First-principles data

crystal, space group, functional, result
Zr2MoSnTe8, P2/m, WC, cell volume V (12 atoms) 348.8 Å³
Heusler Ni₂TaAl, -, revPBE+D3, cell volume V (16 atoms) 205.1 Å³
MgAlSi, "Pnma, no. 62", DFT-PBEsol, cell volume V (Z = 4) 210.1 Å³
AlO(OH), "C2/m, no. 12", DFT-PBEsol, cell volume V (48 atoms) 362.9 Å³
BC8 C, -, DFT-PBEsol, cell volume V 88.95 Å³; number of atoms in the cell 16
Sr₂HfTiO₆, "P4/mmm, no. 123", r2SCAN+rVV10, cell volume V 128.3 Å³; number of formula units Z 1
fergusonite YNbO₄, "C2/c, no. 15", DFT-PBEsol, cell volume V (24 atoms) 289.9 Å³
YZn, R-3m, DFT (LDA), "cell volume V (hexagonal axes, 6 atoms) 125.8 Å³"
Ba₆ZrO₈, "Fm3̄m, no. 225", B3PW91, cell volume V 1250 Å³; number of atoms in the cell 60
Rb₂C₂O₄, "Pbam, no. 55", DFT-r2SCAN, cell volume V 257.0 Å³; number of formula units Z 2
ReCoB₄, "Pmma, no. 51", DFT-PBEsol, cell volume V 99.84 Å³; number of formula units Z 2
HfSnSe₂Te₂, "C2/m, no. 12", WC, cell volume V (12 atoms) 343.2 Å³
ordered SnPtS₃.₅Te₀.₅, "Cm, no. 8", DFT-HSE06, cell volume V 555.4 Å³; number of atoms in the cell 24
ScGaO₃, "C2/m, no. 12", PBE0, cell volume V 235.6 Å³; number of formula units Z 4; volume per atom 11.78 Å³
Ti4CSe, F222, DFT (LDA), cell volume V (Z = 4) 378.9 Å³
MnCoB2, Pmc21, SevenNet-0 (machine-learned potential), cell volume V 63.68 Å³; number of atoms in the cell 8
PbLuMn₂Te₈, "Amm2, no. 38", r2SCAN+rVV10, cell volume V (24 atoms) 771.1 Å³; volume per atom 32.13 Å³
BiXeF₉, "P1̄, no. 2", r2SCAN+D4, cell volume V 172.0 Å³; number of formula units Z 1
Na₂NiInO₄, "P2/m, no. 10", r2SCAN+U, cell volume V 89.28 Å³; number of formula units Z 1
Sr₄Ca₂SSe₃Te₂, "C2/m, no. 12", SG4, cell volume V (Z = 2) 722.4 Å³
ZrNbAs2, P63mc, r2SCAN+D3(BJ), cell volume V 152.0 Å³; number of formula units Z 2; volume per atom 18.99 Å³
Li₃Y₂As₂P, "R3̄m, no. 166", r2SCAN+rVV10, cell volume V (hexagonal axes) 890.9 Å³; number of atoms in the cell 48
Sn₂ZrTiO₆, "Pmm2, no. 25", MACE-MPA-0 (machine-learned potential), cell volume V 150.2 Å³; number of formula units Z 1
cubic Li₂S, -, CHGNet 0.3.0+D3(BJ) (machine-learned potential), cell volume V (12 atoms) 170.1 Å³
Sr₂NiH₄, "Pnma, no. 62", DFT-r2SCAN, cell volume V (Z = 4) 373.5 Å³
USeTe, "Pnma, no. 62", DFT-r2SCAN, cell volume V (Z = 4) 320.7 Å³
Ni₃TeO₆, "R3, no. 146", CHGNet 0.3.0 (machine-learned potential), cell volume V (hexagonal axes) 322.5 Å³; number of formula units Z 3
C₁₀H₁₅N₃O₂, "P2/c, no. 13", r2SCAN+rVV10, cell volume V 496.2 Å³; number of formula units Z 2
chalcopyrite-type NaPN₂, -, DFT-HSE06, cell volume V 171.8 Å³; number of formula units Z 4
Ti₂Ta₂Ru₅Ni, "P4mm, no. 99", PET-OMat-S (machine-learned potential), cell volume V (10 atoms) 147.9 Å³; volume per atom 14.79 Å³
PtSnS₂Te₂, "P3m1, no. 156", r2SCAN+D3(BJ), cell volume V 151.7 Å³; number of atoms in the cell 6
MgZrAg, "P6₃/mmc, no. 194", DFT-r2SCAN, cell volume V (6 atoms) 118.1 Å³